DFT results

Task: estimate the HSE06 result for TlSe-type InGaTe₂.
Answer: unit-cell volume 491.0 Å³, number of formula units Z 4 and volume per atom 30.69 Å³

Task: estimate the HSE12s result for AgZnInSe₃ (P1, #1).
Answer: unit-cell volume 158.3 Å³ and number of formula units Z 1

Q: What does r²SCAN+rVV10 give for K₂PaS₃ (C2/m, #12)?
A: The unit-cell volume is 667.7 Å³ and the number of formula units Z is 4.

Task: estimate the PBEsol result for MgHgTe₂ (P4/mmm, #123).
Answer: unit-cell volume 106.6 Å³, number of formula units Z 1 and volume per atom 26.66 Å³

Task: estimate the PBE result for Hf₂GeH₄ (I4/mcm, #140).
Answer: unit-cell volume 264.6 Å³ and number of atoms in the cell 28

Q: What does LDA give for ZnAl₂Se₄ (R3̄m, #166)?
A: The unit-cell volume (hexagonal axes) is 478.0 Å³ and the number of atoms in the cell is 21.

Q: What does SCAN give for BeSe (P42/mnm)?
A: The unit-cell volume (Z = 4) is 143.2 Å³.

Q: What does r2SCAN give for ScSe₅ (P1̄, #2)?
A: The unit-cell volume is 340.7 Å³ and the number of atoms in the cell is 12.